DFT results

compound, functional, magnetic moment [μB per formula unit]
petedunnite (CaZnSi2O6), HSE06, 0.00